Calculated properties

formula	theory	remark	ΔVth [V]	Δt (thickness added to the stack) [angstrom]	excess energy per cation over the crystalline oxide [eV]
SiO2(amorphous)/HfO2(largely crystalline) with a layer of 75% Sn–25% Nd mixed oxide	DFT (r2SCAN)	a learned potential made the glass	-0.174	2.740	0.425